We ran DFT-r2SCAN on eta-Cu₃Ti₃O and found that its cell volume V (112 atoms) is 1392 Å³.
We ran DFT-r2SCAN on AlIn₄P₃Sb₂ (Imm2, No. 44) and found that its unit-cell volume is 561.8 Å³, its number of formula units Z is 2 and its volume per atom is 28.09 Å³.
We ran DFT-r2SCAN on GaInScN₃ (P3m1, No. 156) and found that its cell volume is 66.82 Å³ and its number of formula units Z is 1.
We ran DFT-HSE06 on MgRb₂Cl₄ (I4/mmm, No. 139) and found that its cell volume is 411.5 Å³ and its number of formula units Z is 2.
When K2Ba2W3O12 (P1) is calculated with DFT-r2SCAN, the conventional cell volume is 392.3 Å³ and the number of formula units Z is 1.
When BeCl2 (P-3m1) is calculated with r2SCAN+D3(BJ), the unit-cell volume is 51.67 Å³, the number of formula units Z is 1 and the volume per atom is 17.22 Å³.
When InGa2Al3Sb6 (P3m1) is calculated with HISS+SOC, the volume of the unit cell is 355.7 Å³ and the number of atoms in the cell is 12.
We ran DFT-PBEsol on Ag2CuPS4 (Aem2) and found that its conventional cell volume (Z = 4) is 616.3 Å³ and its volume per atom is 19.26 Å³.
We ran DFT-r2SCAN on BiRh₂Sr₅ (I4/mcm, No. 140) and found that its unit cell volume is 1040 Å³ and its number of atoms in the cell is 32.
When D022 NbAl3 (I4/mmm) is calculated with DFT-PBEsol, the unit cell volume is 125.3 Å³ and the number of atoms in the cell is 8.
We ran PET-MAD-S 1.6 (machine-learned potential) on MgHf3N4 (I4/mmm) and found that its cell volume (16 atoms) is 180.5 Å³.
We ran DFT-HSE06 on Ca2Zn3Al (P63/mmc) and found that its unit cell volume (12 atoms) is 248.3 Å³.